Task: estimate the r2SCAN result for Ca$_{4}$Rh$_{2}$Zn$_{3}$ (space group C2/m).
Answer: energy of formation -0.41 eV/atom

Q: What does r2SCAN+rVV10 give for a Pna2$_{1}$ ZnSiN$_{2}$(010)/Pmc2$_{1}$ AlGaN$_{2}$(100) [wurtzite (11-20)] junction, fit 3?
A: The work of separation is 4.79 J/m², the shortest distance across is 1.78 Å and the interface dipole is 0.673 eV.

Task: estimate the HSE06 result for Mo$_{2}$SeS$_{3}$ (space group P3m1).
Answer: electronic permittivity 11.7, refractive index 3.42, birefringence 1.447, reflectance below the gap 0.300 and electronic polarisability 20.9 Å³ per formula unit

Task: estimate the r2SCAN+U shifted to the HSE06 gap result for Ca2Fe2O5 (space group Pnma).
Answer: refractive index at long wavelengths 2.03, electronic permittivity 4.14, refractive index at 589 nm 2.11, birefringence at long wavelengths 0.032, birefringence at 589 nm 0.035 and Abbe number 18

Task: estimate the HSE06 result for Al$_{4}$Si$_{3}$O$_{12}$ (space group I-42d).
Answer: volume 9.3 Å³/atom

Task: estimate the r2SCAN+rVV10 shifted to the HSE06 gap result for BaErCuTe$_{2}$Se (space group Cmcm).
Answer: refractive index at 589 nm (along a) 3.13, refractive index at 589 nm (along b) 3.21 and refractive index at 589 nm (along c) 3.06

Task: estimate the r2SCAN result for In$_{4}$GaSn (space group C2/m).
Answer: mean Bader charge (In) 0.07 e, mean Bader charge (Ga) -0.13 e and mean Bader charge (Sn) -0.14 e

Q: What does r2SCAN give for NiIr (space group Pnma)?
A: The states at the Fermi level per eV per atom of its element (Ni 3d) is 1.10 and the states at the Fermi level per eV per atom of its element (Ir 5d) is 1.12.

Q: What does r2SCAN+rVV10 give for Sr$_{2}$Au$_{2}$Bi (0 4 1) (space group Cmmm) (Au termination above Sr$_{2}$Bi)?
A: The surface energy is 0.69 J/m2.

Q: What does r2SCAN give for Fr6Be8O11 (space group P-1)?
A: The volume is 17.3 Å³/atom.

Task: estimate the r2SCAN+SOC result for SrLa$_{2}$Cu$_{6}$ (space group P6/mmm) (remark: doubtful: it includes the strain energy of another functional's geometry).
Answer: energy of formation -0.13 eV/atom

Q: What does HSE06 give for the Pt$_{i}$ defect in melt-quenched amorphous Si$_{3}$N$_{4}$ (remark: this method missed its lab check in oxides; a learned potential made the glass; only 2 of 6 sites gave a value)?
A: The standard deviation over sites of the vertical level above valence band (charge +3 to +2) is 0.19 eV.